r2SCANh run on Ca2CdZnTi4O12 in Pmmn finished: unit cell volume (40 atoms) = 428.8 Å³
PET-OMat-S (machine-learned potential) run on AlGaNiPd in #99 finished: unit-cell volume (4 atoms) = 53.99 Å³